Simulation summary

PBEsol+DMFT predicts that Sc2NiAl8 (P4/mmm) has a Sommerfeld coefficient of 7.46 mJ/(mol K²).

r2SCAN+rVV10 gives CaZrBi (I4/mmm) a distance to the convex hull of 61 meV per atom, a cohesive energy per atom of 4.26 eV/atom, a density of states at the Fermi energy of 0.76 per eV per atom, a band value of the electronic specific heat coefficient of 5.34 mJ/(mol K²), a ρ of 6.80 g/cm^3 and a formation energy with SOC of -0.652 eV/atom.

PET-OMAD-S (machine-learned potential) gives β-PbF2 a mean linear expansion coefficient α at 300 K of 34.46 10⁻⁶/K, a Grüneisen constant γ at 300 K of 3.116, a molar heat capacity at constant pressure and 300 K of 78.06 J/(mol K) and a S_298.15 of 114.39 J/(mol K). Experiment gives it a linear thermal expansion coefficient of 29 10⁻⁶/K (β, 300 K), a Grüneisen parameter of 0.8 (fluorite, low-temperature limit), a heat capacity of 74.27 J/(mol K) (beta, 298.15 K) and a standard entropy of 114.4 J/(mol K) (beta, 298.15 K).

r2SCAN predicts that La8Cu2Al (C2/m) has a distance to the convex hull of 24 meV per atom, a cohesive energy per atom of 4.03 eV/atom, a density of states at the Fermi energy of 0.76 per eV per atom, a band value of the electronic specific heat coefficient of 19.7 mJ/(mol K²) and a ρ of 6.30 g/cm^3.

r2SCAN+U gives cubic CaMn7O12 a molar heat capacity at constant volume at 50 K of 44 J/(mol K), a molar heat capacity at constant volume at 100 K of 142 J/(mol K), a molar heat capacity at constant volume at 200 K of 308 J/(mol K), a molar heat capacity at constant volume at 298 K of 390 J/(mol K), a molar heat capacity at constant volume at 600 K of 468 J/(mol K) and a molar heat capacity at constant volume at 1000 K of 488 J/(mol K).

r2SCAN gives TmOsB4 (Pbam) (remark: 4f levels left out) a distance to the convex hull of 0.0 meV per atom, a density of states at the Fermi energy of 0.13 per eV per atom, a band value of the electronic specific heat coefficient of 1.92 mJ/(mol K²), a ρ of 11.17 g/cm^3 and a formation energy with SOC of -0.664 eV/atom.

r2SCAN+U predicts that Rb2CoF4 (I4/mmm) has a phonon entropy at 50 K of 23.1 J/(mol K), a phonon entropy at 100 K of 74.2 J/(mol K), a phonon entropy at 200 K of 160.3 J/(mol K), a phonon entropy at 298 K of 221.2 J/(mol K), a phonon entropy at 600 K of 337.4 J/(mol K) and a phonon entropy at 1000 K of 425.6 J/(mol K).

r2SCAN gives MgTa5C6 (C2/m) a distance to the convex hull of 0.0 meV per atom, a cohesive energy per atom of 7.84 eV/atom, a density of states at the Fermi energy of 0.22 per eV per atom, a band value of the electronic specific heat coefficient of 6.4 mJ/(mol K²), a ρ of 12.5 g/cm^3 and a formation energy with SOC of -0.572 eV/atom.

PET-OMAD-S (machine-learned potential) predicts that Co3PtSi8 (Pm-3m) has a mean linear expansion coefficient α at 300 K of 9.544 10⁻⁶/K, a Grüneisen constant γ at 300 K of 1.705, a molar heat capacity at constant pressure and 300 K of 259.3 J/(mol K) and a S_298.15 of 259.1 J/(mol K).

r2SCAN predicts that CaZnPb (P63mc) has a distance to the convex hull of 0.0 meV per atom, a cohesive energy per atom of 2.62 eV/atom, a density of states at the Fermi energy of 0.10 per eV per atom, a band value of the electronic specific heat coefficient of 0.72 mJ/(mol K²), a ρ of 6.98 g/cm^3 and a formation energy with SOC of -0.503 eV/atom.

r2SCAN predicts that MnRhTiSe4 (Cm) has a molar heat capacity at constant volume at 50 K of 53.9 J/(mol K), a molar heat capacity at constant volume at 100 K of 116.2 J/(mol K), a molar heat capacity at constant volume at 200 K of 155.4 J/(mol K), a molar heat capacity at constant volume at 298 K of 165.2 J/(mol K), a molar heat capacity at constant volume at 600 K of 172.2 J/(mol K) and a molar heat capacity at constant volume at 1000 K of 173.6 J/(mol K).

PBEsol+DMFT predicts that RhCu2Zn4 (I4/mmm) has a Sommerfeld coefficient of 5.957 mJ/(mol K²).

PBEsol+DMFT predicts that W4Rh (R-3m) has a Sommerfeld coefficient of 14.725 mJ/(mol K²).

r2SCAN gives Rb5(HF2)F4·2H2O (Pccn) a molar heat capacity at constant volume at 50 K of 139 J/(mol K), a molar heat capacity at constant volume at 100 K of 232 J/(mol K), a molar heat capacity at constant volume at 200 K of 292 J/(mol K), a molar heat capacity at constant volume at 298 K of 320 J/(mol K), a molar heat capacity at constant volume at 600 K of 371 J/(mol K) and a molar heat capacity at constant volume at 1000 K of 401 J/(mol K).

r2SCAN gives Tm(SeO3)Cl (Pnma) a phonon entropy at 50 K of 18.0 J/(mol K), a phonon entropy at 100 K of 53.4 J/(mol K), a phonon entropy at 200 K of 112.8 J/(mol K), a phonon entropy at 298 K of 157.8 J/(mol K), a phonon entropy at 600 K of 249.6 J/(mol K) and a phonon entropy at 1000 K of 322.2 J/(mol K).

r2SCAN predicts that Pt3Cu2Au (Fddd) has a distance to the convex hull of 37 meV per atom, a cohesive energy per atom of 4.81 eV/atom, a density of states at the Fermi energy of 0.43 per eV per atom, a band value of the electronic specific heat coefficient of 6.12 mJ/(mol K²), a ρ of 17.29 g/cm^3 and a formation energy with SOC of -0.099 eV/atom.

PBEsol+DMFT gives TiPt3 (I4/mmm) a Sommerfeld coefficient of 5.304 mJ/(mol K²).

r2SCAN predicts that CoGa2 (Fddd) has a distance to the convex hull of 63 meV per atom, a cohesive energy per atom of 3.61 eV/atom, a density of states at the Fermi energy of 0.49 per eV per atom, a band value of the electronic specific heat coefficient of 3.48 mJ/(mol K²) and a ρ of 7.83 g/cm^3.

PBEsol+DMFT gives ordered Mo0.5W0.5Si0.5Ge1.5 (Amm2) (superlattice with a 1 + 1 repeat) a Sommerfeld coefficient of 0.906 mJ/(mol K²).

r2SCAN+rVV10 predicts that a-ZrO2-La2O3-SiO2-TiO2 (molar ratio 55.2:14.9:16.1:13.8) (remark: a learned potential made the glass) has a phonon contribution to the entropy at 300 K of 2.35 k_B per atom and a ZPE of 70.3 meV per atom.

r2SCAN+rVV10 predicts that FeIn2S4 (I-42m) has a molar heat capacity at constant volume at 50 K of 50.4 J/(mol K), a molar heat capacity at constant volume at 100 K of 94.5 J/(mol K), a molar heat capacity at constant volume at 200 K of 142.1 J/(mol K), a molar heat capacity at constant volume at 298 K of 158.2 J/(mol K), a molar heat capacity at constant volume at 600 K of 170.1 J/(mol K) and a molar heat capacity at constant volume at 1000 K of 172.9 J/(mol K).

r2SCAN predicts that Y5Au2Si2 (Cmce) has a distance to the convex hull of 34 meV per atom, a cohesive energy per atom of 4.93 eV/atom, a density of states at the Fermi energy of 0.71 per eV per atom, a band value of the electronic specific heat coefficient of 15.12 mJ/(mol K²), a ρ of 6.83 g/cm^3 and a formation energy with SOC of -0.857 eV/atom.

r2SCAN+rVV10 gives PbZrO3 (R-3) a phonon entropy at 50 K of 16.0 J/(mol K), a phonon entropy at 100 K of 42.0 J/(mol K), a phonon entropy at 200 K of 89.0 J/(mol K), a phonon entropy at 298 K of 126.5 J/(mol K), a phonon entropy at 600 K of 204.5 J/(mol K) and a phonon entropy at 1000 K of 266.0 J/(mol K).

r2SCAN gives MnPd5Pt6 (Immm) a distance to the convex hull of 16 meV per atom, a cohesive energy per atom of 5.00 eV/atom, a density of states at the Fermi energy of 1.44 per eV per atom, a band value of the electronic specific heat coefficient of 40.6 mJ/(mol K²), a ρ of 16.18 g/cm^3 and a formation energy with SOC of -0.182 eV/atom.